DFT results

According to RPA@r²SCAN, ReCoS₄ (space group Cmmm) has an E_form of -0.28 eV/atom. At the r²SCAN+U level, NiCm₂SnO₆ (space group P2₁/c) shows an E_form of -2.66 eV/atom. According to r²SCAN+rVV10, AuZn₂SbO₆ (space group P2₁/c) has an E_form of -1.26 eV/atom. According to r2SCAN, In₃Pd₅ (space group Pbam) has an E_form of -0.58 eV/atom. According to r²SCAN+rVV10, SrGe5(P2Se6)3 (space group Pc) has an E_form of -0.32 eV/atom. According to r2SCAN, GaAuS₂ (space group I4̄2d) has an E_form of -0.46 eV/atom. At the r2SCAN level, ZnPt₃Y₂ (space group P6₃/mmc) shows an E_form of -1.12 eV/atom. Experimentally, GeTe (R3m) has a formation enthalpy of -7.8 kcal/mol (298 K). At the r²SCAN+rVV10 level, γ-GeTe (space group Pnma) shows an E_form of -0.03 eV/atom. According to r2SCAN, ScCuSi (space group Pnma) has an E_form of -0.69 eV/atom. According to r2SCAN, CoAlB (space group Pmmn) has an E_form of -0.27 eV/atom. At the r²SCAN+rVV10 level, Ca2NiZn (space group R3m) shows an E_form of -0.16 eV/atom. At the r²SCAN+rVV10 level, YTl₈KTe₆ (space group I4/m) shows an E_form of -0.67 eV/atom.